Compound & Space group & Functional & Remark & B/G & Longitudinal sound velocity [km/s] & S-wave velocity V_S [km/s] & Average speed of sound [km/s] & Debye temperature T_D [K] & Lower limit of lattice thermal conductivity [W m⁻¹ K⁻¹] \\
\hline
SrFeF6 & No. 2 & r²SCAN+U & - & 2.03 & 3.42 & 1.86 & 2.08 & 266 & 0.73 \\
RbCdCl3 & Pnma & r²SCAN+rVV10 & - & 2.06 & 3.31 & 1.80 & 2.01 & 200 & 0.43 \\
Ba3SnS5 & No. 140 & r²SCAN+rVV10 & - & 1.66 & 4.06 & 2.35 & 2.61 & 255 & 0.53 \\
NaNdS2 & No. 166 & r2SCAN & - & 1.54 & 4.61 & 2.72 & 3.01 & 309 & 0.66 \\
LaAuIn & Imm2 & r2SCAN & metallic, and in good metals electrons carry most of the heat & 2.25 & 3.46 & 1.83 & 2.04 & 206 & 0.45 \\
KNaTe & Pnma & r²SCAN+rVV10 & - & 1.71 & 3.38 & 1.94 & 2.15 & 199 & 0.39 \\
CaPt3Si2 & No. 12 & r2SCAN & metallic, and in good metals electrons carry most of the heat & 2.78 & 4.40 & 2.17 & 2.44 & 280 & 0.73 \\
TiCrRh6 & No. 123 & r2SCAN & metallic, and in good metals electrons carry most of the heat & 1.72 & 6.32 & 3.62 & 4.02 & 500 & 1.3 \\